Formula  Symmetry  Theory  Result
Ga₃P₂As  P3m1  r2SCAN+D3(BJ)  volume of the conventional unit cell (6 atoms) 124.6 Å³
ScAsS  Pnma  r2SCAN+rVV10  volume of the conventional unit cell 216.1 Å³; number of atoms in the cell 12; volume per atom 18.01 Å³
In₃CuSi₂  C2/m  r2SCAN meta-GGA  volume of the conventional unit cell (144 atoms) 3158 Å³
Al₃Na₄Si₃O₁₂Cl  P6₃  r2SCAN meta-GGA  volume of the conventional unit cell 764.1 Å³; number of formula units Z 2
CuSiP₂  I-42d  r2SCAN meta-GGA  volume of the conventional unit cell 283.6 Å³; number of atoms in the cell 16
Al₂Nb₂CN₃  Cmmm  PET-MAD-S 1.6 (machine-learned potential)  volume of the conventional unit cell 158.9 Å³; number of formula units Z 2
Ge3Si3N8  Imm2  DFT (PBEsol)  volume of the conventional unit cell 259.5 Å³; number of atoms in the cell 28
Ta₂HfN  P4/nmm  DFT (PBEsol)  volume of the conventional unit cell (8 atoms) 118.6 Å³; volume per atom 14.82 Å³